First-principles data

barite (BaO4S), point defect N_{O}, Wyckoff 4c, x = 0.41, y = 0.25, z = 0.89 by r2SCAN with HSE06 band edges => acceptor level (-/0) above Ev 2.97 eV, acceptor level (-/0) below Ec 5.15 eV
ZnInGaO4 in R3m, Zr on Ga's site by DD-RSH-CAM (remark: further charges may be stable) => donor level (0/+) above Ev 4.44 eV, donor level (0/+) below Ec 0.03 eV
Al2O7Si2 in C2/c, point defect Al_{Si} by HSE06 (remark: further charges may be stable) => acceptor level (-/0) above Ev 1.54 eV, acceptor level (-/0) below Ec 5.65 eV
cubic O3Sc2, Mg_{Sc}–Mg_{Sc} by PBE0 (remark: the host may rearrange around Mg_Sc–Mg_Sc(+2); the host may rearrange around Mg_Sc–Mg_Sc(+1)) => double donor level (+/2+) above Ev 0.62 eV
KSb in P21/c, point defect O_{Sb}, crystallographic site 4e, x/a = 0.32, y/b = 0.6, z/c = 0.29 by HSE06 => donor level (0/+) above Ev 0.49 eV, donor level (0/+) below Ec 0.74 eV, acceptor level (-/0) above Ev 0.62 eV, acceptor level (-/0) below Ec 0.61 eV
gamma-Y2Si2O7 in P21/c, F on O's site, site 4e at 0.29 0.55 0.14 by r2SCAN with HSE06 band edges (remark: further charges may be stable) => transition level (-/+) above Ev 4.86 eV, transition level (-/+) below Ec 1.87 eV
Cd2Si2AsP3 in C2, Li on Cd's site by HSE06 => acceptor level (-/0) above Ev 0.03 eV, acceptor level (-/0) below Ec 1.88 eV
Sr2BN2F in Pnma, B vacancy by HSE06 => double donor level (+/2+) above Ev 1.07 eV, double donor level (+/2+) below Ec 2.67 eV, donor level (0/+) above Ev 2.58 eV, donor level (0/+) below Ec 1.16 eV, acceptor level (-/0) above Ev 2.87 eV, acceptor level (-/0) below Ec 0.87 eV